Formula; Symmetry; Method; CBM effective mass [m_e]
RbCsGeS3; C2/m, no. 12; r2SCAN+rVV10; 1.40